Calculated properties

Within r2SCAN, PdRuO4 in Cmmm, #65 is found to have an E_hull of 0.0 meV/atom, a cohesive energy per atom of 4.47 eV/atom, a DOS(EF) of 0.30 per eV per atom, an unrenormalised electronic heat capacity coefficient of 4.20 mJ/(mol K²) and a mass density of 7.06 g/cm^3.
ScPd5Zn2 in I4/mmm was studied in r2SCAN, where its E_hull equals 7 meV/atom, its cohesive energy per atom equals 4.16 eV/atom, its DOS(EF) equals 0.37 per eV per atom, its unrenormalised electronic heat capacity coefficient equals 6.96 mJ/(mol K²) and its mass density equals 9.89 g/cm^3.
La3Pd2Sn4 in C2/m, #12 was studied in r2SCAN, where its E_hull equals 15 meV/atom, its cohesive energy per atom equals 4.57 eV/atom, its DOS(EF) equals 0.49 per eV per atom, its unrenormalised electronic heat capacity coefficient equals 10.44 mJ/(mol K²), its mass density equals 7.64 g/cm^3 and its formation energy per atom including spin-orbit coupling equals -0.903 eV/atom.
Within r2SCAN, UOs2Zn20 in Fd-3m, #227 is found to have an E_hull of 0.0 meV/atom, a cohesive energy per atom of 2.34 eV/atom, a DOS(EF) of 0.29 per eV per atom, an unrenormalised electronic heat capacity coefficient of 15.9 mJ/(mol K²), a mass density of 9.07 g/cm^3 and a formation energy per atom including spin-orbit coupling of -0.114 eV/atom.
Ca5Au2Ga in I4/mcm, #140 was studied in r2SCAN, where its E_hull equals 0.0 meV/atom, its cohesive energy per atom equals 3.14 eV/atom, its DOS(EF) equals 0.55 per eV per atom, its unrenormalised electronic heat capacity coefficient equals 10.40 mJ/(mol K²), its mass density equals 4.88 g/cm^3 and its formation energy per atom including spin-orbit coupling equals -0.634 eV/atom.
LaMg4Rh2 in P42/mnm, #136 was studied in r2SCAN, where its E_hull equals 16 meV/atom, its cohesive energy per atom equals 3.54 eV/atom, its DOS(EF) equals 0.36 per eV per atom, its unrenormalised electronic heat capacity coefficient equals 5.95 mJ/(mol K²) and its mass density equals 5.11 g/cm^3.
ScHfCu in P4/nmm, #129 was studied in r2SCAN, where its E_hull equals 52 meV/atom, its cohesive energy per atom equals 4.89 eV/atom, its DOS(EF) equals 0.77 per eV per atom, its unrenormalised electronic heat capacity coefficient equals 5.43 mJ/(mol K²), its mass density equals 8.34 g/cm^3 and its formation energy per atom including spin-orbit coupling equals -0.129 eV/atom.
Within r2SCAN, La2Pd3CuSi4 in P-4m2, #115 is found to have an E_hull of 31 meV/atom, a cohesive energy per atom of 5.11 eV/atom, a DOS(EF) of 0.38 per eV per atom, an unrenormalised electronic heat capacity coefficient of 9.0 mJ/(mol K²) and a mass density of 7.09 g/cm^3.
Within r2SCAN, Y2CrPt9 in P4/mmm is found to have an E_hull of 30 meV/atom, a cohesive energy per atom of 6.02 eV/atom, a DOS(EF) of 0.90 per eV per atom, an unrenormalised electronic heat capacity coefficient of 25.3 mJ/(mol K²), a mass density of 16.71 g/cm^3 and a formation energy per atom including spin-orbit coupling of -0.751 eV/atom.
Within r2SCAN, La7In3 in Immm, #71 is found to have an E_hull of 9 meV/atom, a cohesive energy per atom of 3.92 eV/atom, a DOS(EF) of 0.99 per eV per atom, an unrenormalised electronic heat capacity coefficient of 23.3 mJ/(mol K²) and a mass density of 6.70 g/cm^3.
Within r2SCAN, Ba2AgZn4Ga3 in P-4m2 is found to have an E_hull of 41 meV/atom, a cohesive energy per atom of 2.47 eV/atom, a DOS(EF) of 0.38 per eV per atom, an unrenormalised electronic heat capacity coefficient of 8.9 mJ/(mol K²) and a mass density of 6.38 g/cm^3.
Within r2SCAN, Pt2B in Fddd, #70 is found to have an E_hull of 16 meV/atom, a cohesive energy per atom of 6.12 eV/atom, a DOS(EF) of 0.26 per eV per atom, an unrenormalised electronic heat capacity coefficient of 1.86 mJ/(mol K²), a mass density of 16.93 g/cm^3 and a formation energy per atom including spin-orbit coupling of -0.238 eV/atom.
Y3ScRh8 in R3m, #160 was studied in r2SCAN, where its E_hull equals 19 meV/atom, its cohesive energy per atom equals 5.75 eV/atom, its DOS(EF) equals 0.50 per eV per atom, its unrenormalised electronic heat capacity coefficient equals 14.2 mJ/(mol K²) and its mass density equals 9.11 g/cm^3.
Within r2SCAN, Ba2SrPt2 in P4/mbm is found to have an E_hull of 60 meV/atom, a cohesive energy per atom of 4.18 eV/atom, a DOS(EF) of 0.31 per eV per atom, an unrenormalised electronic heat capacity coefficient of 3.60 mJ/(mol K²), a mass density of 7.82 g/cm^3 and a formation energy per atom including spin-orbit coupling of -0.673 eV/atom.
Within r²SCAN+U, Sr4CmTi5O15 in C2/m, #12 is found to have an E_hull of 14 meV/atom, a DOS(EF) of 0.14 per eV per atom, an unrenormalised electronic heat capacity coefficient of 0.41 ×10⁻⁴ k_B/K per atom, a mass density of 5.98 g/cm^3, a total magnetization of 6.07 μB per formula unit and a formation energy per atom including spin-orbit coupling of -3.439 eV/atom.
Within r2SCAN, Mg8Pd in I4/mmm is found to have an E_hull of 47 meV/atom, a cohesive energy per atom of 2.12 eV/atom, a DOS(EF) of 0.30 per eV per atom, an unrenormalised electronic heat capacity coefficient of 6.30 mJ/(mol K²) and a mass density of 2.70 g/cm^3.